BaReO4Cl (space group Pmn21) by r2SCAN+rVV10 => net magnetic moment 0.00 μB/formula unit
tetragonal V2Ba3O5F2 (space group I4/mmm, #139) by r2SCAN meta-GGA => net magnetic moment 0.00 μB/formula unit